Simulation summary

With DFT (r2SCAN), we obtain for triclinic PdCm<sub>4</sub>O<sub>7</sub> (space group P-1, #2) a net moment of 0.00 μB per formula unit.